DFT results

r2SCAN run on amorphous TiO2, P on Ti's site, mean over sites, Fermi level at the valence band's top, against black P and ω-Ti (remark: the same calculation in HSE06 failed its lab check; a learned potential made the glass) finished: defect formation enthalpy in charge state +1 = 0.94 eV, defect formation enthalpy in charge state 0 = 3.72 eV, defect formation enthalpy in charge state -1 = 6.68 eV
r2SCAN run on a-Al28.57Mg14.29O57.14 (at.%), interstitial lithium atom (Li_i), average over sites, Fermi level at the valence band maximum, chemical potential of Li set to bcc metal (remark: the same calculation in HSE06 failed its lab check; a learned potential made the glass) finished: defect formation enthalpy in charge state +1 = -3.49 eV, defect formation enthalpy in charge state 0 = 0.68 eV
r2SCAN run on a-Al40O60 (at.%), interstitial magnesium atom (Mg_i), site average, EF = 0 at the VBM, chemical potential of Mg set to hcp bulk (remark: the same calculation in HSE06 failed its lab check; a learned potential made the glass) finished: defect formation enthalpy in charge state +2 = -5.46 eV, defect formation enthalpy in charge state +1 = -1.51 eV, defect formation enthalpy in charge state 0 = 1.73 eV
r2SCAN run on a-In40O60 (at.%), substitutional molybdenum on the indium site (MoIn), averaged over sites, EF = E_VBM, chemical potentials from bcc Mo and tetragonal In (remark: the same calculation in HSE06 failed its lab check; a learned potential made the glass; only 1 of 6 sites gave a value) finished: defect formation enthalpy in charge state +1 = -1.67 eV
r2SCAN run on a-Ga40O60 (at.%), substitutional phosphorus on the gallium site (PGa), site-averaged, EF at VBM, chemical potentials referenced to black P and α-Ga (remark: the same calculation in HSE06 failed its lab check; a learned potential made the glass; only 2 of 6 sites gave a value) finished: defect formation enthalpy in charge state +1 = 0.02 eV
r2SCAN run on rock salt cesium fluoride, Schottky pair finished: E_form for widely separated, fully ionized defects = 1.73 eV
r2SCAN run on a-Hf18.18Si18.18N18.18O45.45 (at.%), antisite hafnium on the silicon site (HfSi), site average, EF = 0 at the VBM, chemical potentials from hcp Hf and elemental Si (remark: the same calculation in HSE06 failed its lab check in oxides; a learned potential made the glass) finished: defect formation enthalpy in charge state +1 = -0.82 eV, defect formation enthalpy in charge state 0 = -0.69 eV, defect formation enthalpy in charge state -1 = 2.44 eV
r2SCAN run on amorphous SnO2, Cl on O's site, mean over sites, Fermi level at the valence band's top, against Cl2 molecules and O2 molecules (remark: the same calculation in HSE06 failed its lab check; a learned potential made the glass) finished: defect formation enthalpy in charge state +1 = 0.36 eV
HSE06 run on amorphous Si3N4, interstitial N, mean over sites, Fermi level at the valence band's top, against N2 molecules (remark: this method failed its lab check in oxides; a learned potential made the glass) finished: defect formation enthalpy in charge state +1 = 1.08 eV, defect formation enthalpy in charge state 0 = 1.94 eV, defect formation enthalpy in charge state -1 = 3.19 eV, defect formation enthalpy in charge state -2 = 6.04 eV, defect formation enthalpy in charge state -3 = 8.31 eV
HSE06 run on a-Hf33.33O66.67 (at.%), substitutional fluorine on the oxygen site (FO), site mean, εF = ε_VBM, chemical potentials taken from the total energies of the F2 and O2 molecules (remark: this method failed its lab check; a learned potential made the glass; the carrier often lies away from the defect) finished: defect formation enthalpy in charge state 0 = 1.39 eV
r2SCAN run on amorphous La2O3, Fe on La's site, mean over sites, Fermi level at the valence band's top, against bcc Fe and double hcp La (remark: the same calculation in HSE06 failed its lab check; a learned potential made the glass) finished: defect formation enthalpy in charge state +1 = 3.89 eV, defect formation enthalpy in charge state 0 = 4.69 eV, defect formation enthalpy in charge state -1 = 7.07 eV, defect formation enthalpy in charge state -2 = 10.23 eV
r2SCAN run on rock salt sodium bromide, Schottky pair finished: E_form for widely separated, fully ionized defects = 2.01 eV
r2SCAN run on a-La20Al20O60 (at.%), substitutional lead on the aluminum site (PbAl), EF = E_VBM, μ_Pb = E(fcc Pb), μ_Al = E(fcc Al), energies per atom, average over sites (remark: the same calculation in HSE06 failed its lab check; a learned potential made the glass) finished: defect formation enthalpy in charge state +1 = 5.36 eV, defect formation enthalpy in charge state 0 = 6.80 eV, defect formation enthalpy in charge state -1 = 7.99 eV
r2SCAN run on a-Si33.33O66.67 (at.%), substitutional platinum on the silicon site (PtSi), averaged over sites, Fermi level at the valence band maximum, referenced to fcc Pt and bulk elemental Si (remark: the same calculation in HSE06 failed its lab check; a learned potential made the glass) finished: defect formation enthalpy in charge state +1 = 9.51 eV, defect formation enthalpy in charge state 0 = 10.11 eV, defect formation enthalpy in charge state -1 = 12.91 eV, defect formation enthalpy in charge state -2 = 17.38 eV
r2SCAN run on amorphous HfSiO4, W on Hf's site, mean over sites, Fermi level at the valence band's top, against bcc W and hcp Hf (remark: the same calculation in HSE06 failed its lab check; a learned potential made the glass) finished: defect formation enthalpy in charge state +2 = 1.22 eV, defect formation enthalpy in charge state +1 = 3.27 eV, defect formation enthalpy in charge state 0 = 6.21 eV, defect formation enthalpy in charge state -1 = 10.06 eV
HSE06 run on amorphous SrTiO3, interstitial H, mean over sites, Fermi level at the valence band's top, against H2 molecules (remark: this method failed its lab check; a learned potential made the glass; the carrier often lies away from the defect) finished: defect formation enthalpy in charge state 0 = 0.41 eV